Simulation summary

Compound, Symmetry, Case, Theory, Remark, Result
Mg6ZrO8, "Fm-3m, No. 225", Li substituting for Mg (Li_{Mg}), r2SCAN with HSE06 band edges, "further charges may be stable; The perfect crystal gains by a distortion that a defect or a carrier set off in another calculation, so it is probably unstable at 0 K, and these numbers are for the undistorted form", emission linewidth at 300 K for electron capture by the 0 charge state 0.70 eV
Ta2Nb4In3C3, "C2/c, No. 15", -, DFT-r2SCAN, -, g(EF) 0.42 per eV per atom